DFT results

In the lab, unstrained BAs (cubic, F-43m) shows a band gap of 1.81 eV. At the HISS level, zinc-blende boron monoarsenide (+3% uniaxial strain along [001]) shows a calculated energy gap of 1.88 eV.
At the HSE12s level, Ag2Au (No. 71) shows a calculated energy gap of 0.00 eV.
At the WC level, La2Pt (No. 140) shows a calculated energy gap of 0.00 eV.
According to r²SCAN+rVV10, ScZrIr2 (No. 123) has a calculated energy gap of 0.00 eV.